First-principles data

Q: What does r²SCAN+rVV10 give for La₄GeSb₂ in I4̄2d?
A: The total spin magnetic moment with spin-orbit coupling is 1.38 μB per formula unit.

Q: What does r2SCAN give for PtSr₃Ba₆ in Cmcm?
A: The total spin magnetic moment with spin-orbit coupling is 0.08 μB per formula unit.

Q: What does r²SCAN+rVV10 give for IrBa₃ in P6₃/mcm?
A: The total spin magnetic moment with spin-orbit coupling is 0.00 μB per formula unit.

Q: What does r2SCAN give for V3Sb(PO4)6 in P1?
A: The total spin magnetic moment with spin-orbit coupling is 2.00 μB per formula unit.

Q: What does r2SCAN give for WCo10B3 in Fm-3m?
A: The total spin magnetic moment with spin-orbit coupling is 10.91 μB per formula unit.

Q: What does r²SCAN+U give for U₂ScBa₃O₉ in Cm?
A: The total spin magnetic moment with spin-orbit coupling is 2.84 μB per formula unit.

Q: What does r2SCAN give for Sc5Pt2Au2 in Cmce?
A: The total spin magnetic moment with spin-orbit coupling is 0.36 μB per formula unit.

Task: estimate the r2SCAN result for Co₅TaSc₂B₂ in P4/mbm.
Answer: total spin magnetic moment with spin-orbit coupling 1.08 μB per formula unit

Task: estimate the r2SCAN result for SnGa₂La₅ in I4/mcm.
Answer: total spin magnetic moment with spin-orbit coupling 0.41 μB per formula unit

Task: estimate the r²SCAN+rVV10 result for La4SiSbN in Cmcm.
Answer: total spin magnetic moment with spin-orbit coupling 1.30 μB per formula unit

Task: estimate the r²SCAN+U result for V₄SnLi₃O₁₂ in P1.
Answer: total spin magnetic moment with spin-orbit coupling 3.00 μB per formula unit

Task: estimate the r2SCAN result for BiSc6O12 in R-3.
Answer: total spin magnetic moment with spin-orbit coupling 1.00 μB per formula unit

Task: estimate the r2SCAN result for Al₃PtSc₆ in P2₁/m.
Answer: total spin magnetic moment with spin-orbit coupling 1.33 μB per formula unit

Q: What does r2SCAN give for Rh₂MgBiO₆ in R3?
A: The total spin magnetic moment with spin-orbit coupling is 0.66 μB per formula unit.

Q: What does r²SCAN+rVV10 give for InYbCsSe₃ in Cmcm?
A: The total spin magnetic moment with spin-orbit coupling is 0.10 μB per formula unit.

Q: What does r2SCAN give for SnSc₆Se₃ in P2₁/m?
A: The total spin magnetic moment with spin-orbit coupling is 0.48 μB per formula unit.